## LiGaCl4 [I-4]
DFT (PBEsol) results
unit-cell volume: 324.9 Å³
number of atoms in the cell: 12
volume per atom: 27.07 Å³